Calculations on Sr2RhCuAl4 (space group Amm2, orthorhombic) with r²SCAN yield a PDOS(EF) of strontium 4d orbitals per eV per atom of Sr of 0.46, a PDOS(EF) of rhodium 4d orbitals per eV per atom of Rh of 0.37, a PDOS(EF) of copper 3d orbitals per eV per atom of Cu of 0.066 and a PDOS(EF) of aluminum 3p orbitals per eV per atom of Al of 0.40.
With r²SCAN, we obtain for Ti3Cu2Ga4 (space group C2/m, monoclinic) a PDOS(EF) of titanium 3d orbitals per eV per atom of Ti of 1.02, a PDOS(EF) of copper 3d orbitals per eV per atom of Cu of 0.12, a PDOS(EF) of gallium 4s orbitals per eV per atom of Ga of 0.008 and a PDOS(EF) of gallium 4p orbitals per eV per atom of Ga of 0.15.
Calculations on CaTa2Ru3 (space group P4/mmm, tetragonal) with r²SCAN yield a PDOS(EF) of calcium 3d orbitals per eV per atom of Ca of 0.13, a PDOS(EF) of tantalum 5d orbitals per eV per atom of Ta of 0.22 and a PDOS(EF) of ruthenium 4d orbitals per eV per atom of Ru of 0.31.
With r²SCAN, we obtain for SrPd4Bi (space group F-43m, cubic) a PDOS(EF) of strontium 4d orbitals per eV per atom of Sr of 0.32, a PDOS(EF) of palladium 4d orbitals per eV per atom of Pd of 0.89, a PDOS(EF) of bismuth 6s orbitals per eV per atom of Bi of 0.036 and a PDOS(EF) of bismuth 6p orbitals per eV per atom of Bi of 1.17.
Calculations on MgScSe2 (space group P-3m1, trigonal) with r²SCAN yield a PDOS(EF) of scandium 3d orbitals per eV per atom of Sc of 1.20 and a PDOS(EF) of selenium 4p orbitals per eV per atom of Se of 0.045.
With r²SCAN, we obtain for Sc5Sb4As (space group I4/mmm, tetragonal) a PDOS(EF) of scandium 3d orbitals per eV per atom of Sc of 0.18, a PDOS(EF) of antimony 5s orbitals per eV per atom of Sb of 0.001, a PDOS(EF) of antimony 5p orbitals per eV per atom of Sb of 0.086, a PDOS(EF) of arsenic 4s orbitals per eV per atom of As of 0.00 and a PDOS(EF) of arsenic 4p orbitals per eV per atom of As of 0.052.
With r²SCAN, we obtain for FeIr2 (space group C2/m, monoclinic) a PDOS(EF) of iron 3d orbitals per eV per atom of Fe of 0.59 and a PDOS(EF) of iridium 5d orbitals per eV per atom of Ir of 0.79.
With r²SCAN, we obtain for W2Mn3Fe (space group P63/mmc, hexagonal) a PDOS(EF) of tungsten 5d orbitals per eV per atom of W of 0.56, a PDOS(EF) of manganese 3d orbitals per eV per atom of Mn of 0.48 and a PDOS(EF) of iron 3d orbitals per eV per atom of Fe of 0.61.
With r²SCAN, we obtain for BaCuGe (space group P-6m2, hexagonal) a PDOS(EF) of barium 5d orbitals per eV per atom of Ba of 0.47, a PDOS(EF) of copper 3d orbitals per eV per atom of Cu of 0.25, a PDOS(EF) of germanium 4s orbitals per eV per atom of Ge of 0.021 and a PDOS(EF) of germanium 4p orbitals per eV per atom of Ge of 1.22.
With r²SCAN, we obtain for PtCu3Zn6 (space group P21/m, monoclinic) a PDOS(EF) of platinum 5d orbitals per eV per atom of Pt of 0.25, a PDOS(EF) of copper 3d orbitals per eV per atom of Cu of 0.069 and a PDOS(EF) of zinc 3d orbitals per eV per atom of Zn of 0.007.
With r²SCAN, we obtain for Sc6RuBi2 (space group P-62m, hexagonal) a PDOS(EF) of scandium 3d orbitals per eV per atom of Sc of 0.83, a PDOS(EF) of ruthenium 4d orbitals per eV per atom of Ru of 0.49, a PDOS(EF) of bismuth 6s orbitals per eV per atom of Bi of 0.005 and a PDOS(EF) of bismuth 6p orbitals per eV per atom of Bi of 0.075.
Calculations on Cu2AuZn5 (space group Fmmm, orthorhombic) with r²SCAN yield a PDOS(EF) of copper 3d orbitals per eV per atom of Cu of 0.059, a PDOS(EF) of gold 5d orbitals per eV per atom of Au of 0.046 and a PDOS(EF) of zinc 3d orbitals per eV per atom of Zn of 0.005.
Calculations on PdAgAl2 (space group P4/mmm, tetragonal) with r²SCAN yield a PDOS(EF) of palladium 4d orbitals per eV per atom of Pd of 0.12, a PDOS(EF) of silver 4d orbitals per eV per atom of Ag of 0.040 and a PDOS(EF) of aluminum 3p orbitals per eV per atom of Al of 0.22.
With r²SCAN, we obtain for CuAgAl2 (space group P4/mmm, tetragonal) a PDOS(EF) of copper 3d orbitals per eV per atom of Cu of 0.10, a PDOS(EF) of silver 4d orbitals per eV per atom of Ag of 0.085 and a PDOS(EF) of aluminum 3p orbitals per eV per atom of Al of 0.27.
Calculations on Sc2BiTe (space group Pbcm, orthorhombic) with r2SCAN+rVV10 yield a PDOS(EF) of scandium 3d orbitals per eV per atom of Sc of 0.85, a PDOS(EF) of bismuth 6s orbitals per eV per atom of Bi of 0.002, a PDOS(EF) of bismuth 6p orbitals per eV per atom of Bi of 0.086, a PDOS(EF) of tellurium 5s orbitals per eV per atom of Te of 0.002 and a PDOS(EF) of tellurium 5p orbitals per eV per atom of Te of 0.047.
With r²SCAN, we obtain for half-Heusler MgAuSn a PDOS(EF) of gold 5d orbitals per eV per atom of Au of 0.075, a PDOS(EF) of tin 5s orbitals per eV per atom of Sn of 0.037 and a PDOS(EF) of tin 5p orbitals per eV per atom of Sn of 0.66.